Simulation summary

BaFeN3 (C2/m, No. 12) was studied in PBEsol+DMFT, where its Sommerfeld constant equals 11.485 mJ/(mol K²). Within r2SCAN meta-GGA, AgCu7 (P4/mmm, No. 123) is found to have an energy above the hull (EAH) of 58 meV per atom, a cohesive energy of 3.71 eV atom⁻¹, an electronic density of states at the Fermi level N(E_F) of 0.30 per eV per atom, a Sommerfeld parameter γ from the bare DOS at E_F of 5.60 mJ/(mol K²) and a ρ_calc of 9.40 g/cm3. TiU2 (P6/mmm, No. 191) was studied in r2SCAN meta-GGA, where its energy above the hull (EAH) equals 0.0 meV per atom, its cohesive energy equals 5.30 eV atom⁻¹, its electronic density of states at the Fermi level N(E_F) equals 1.39 per eV per atom, its Sommerfeld parameter γ from the bare DOS at E_F equals 9.87 mJ/(mol K²), its ρ_calc equals 16 g/cm3 and its SOC-corrected formation energy equals -0.102 eV atom⁻¹. When TiU2 (P6/mmm) is measured, the density is 15.2 g/cm³. Fe3MgSn2 (P6/mmm) was studied in PBEsol+DMFT, where its Sommerfeld constant equals 153.12 mJ/(mol K²). Au2Pd3Zn2 (R-3m, No. 166) was studied in r2SCAN meta-GGA, where its energy above the hull (EAH) equals 85 meV per atom, its cohesive energy equals 3.47 eV atom⁻¹, its electronic density of states at the Fermi level N(E_F) equals 0.28 per eV per atom, its Sommerfeld parameter γ from the bare DOS at E_F equals 4.69 mJ/(mol K²), its ρ_calc equals 12.41 g/cm3 and its SOC-corrected formation energy equals -0.316 eV atom⁻¹. Within r2SCAN+rVV10, amorphous SiLaOxNy (Si:La = 67:33, O:N = 61:39) (remark: a learned potential made the glass) is found to have a vibrational entropy at 300 K of 1.97 k_B per atom and a zero-point vibrational energy of 90.4 meV per atom. Within PBEsol+DMFT, Ni4Rh (I4/mmm, No. 139) (under biaxial strain of +2% in the (001) plane, other dimensions fixed) is found to have a Sommerfeld constant of 60.40 mJ/(mol K²). Within PBEsol+DMFT, AgIrRu2 (Pmmm, No. 47) is found to have a Sommerfeld constant of 12.908 mJ/(mol K²). B4Ta2Ti (Immm, No. 71) was studied in r2SCAN meta-GGA, where its energy above the hull (EAH) equals 15 meV per atom, its cohesive energy equals 7.45 eV atom⁻¹, its electronic density of states at the Fermi level N(E_F) equals 0.18 per eV per atom, its Sommerfeld parameter γ from the bare DOS at E_F equals 2.94 mJ/(mol K²), its ρ_calc equals 10.65 g/cm3 and its SOC-corrected formation energy equals -0.970 eV atom⁻¹. Within r2SCAN+U, Ge4Mn2O12Zr (P4/nbm, No. 125) is found to have a vibrational entropy at 50 K of 19 J/(mol K), a vibrational entropy at 100 K of 80 J/(mol K), a vibrational entropy at 200 K of 220 J/(mol K), a vibrational entropy at 298 K of 346 J/(mol K), a vibrational entropy at 600 K of 621 J/(mol K) and a vibrational entropy at 1000 K of 849 J/(mol K). rock-salt CNb was studied in r2SCAN meta-GGA, where its vibrational entropy at 50 K equals 1.4 J/(mol K), its vibrational entropy at 100 K equals 8.2 J/(mol K), its vibrational entropy at 200 K equals 23.2 J/(mol K), its vibrational entropy at 298 K equals 36.4 J/(mol K), its vibrational entropy at 600 K equals 66.0 J/(mol K) and its vibrational entropy at 1000 K equals 90.2 J/(mol K). Experimentally, CNb (Fm-3m) has a standard entropy of 8.9 cal/(mol K) (298 K). Within PBEsol+DMFT, CoNi2Pt3 (C2/m, No. 12) is found to have a Sommerfeld constant of 71.94 mJ/(mol K²).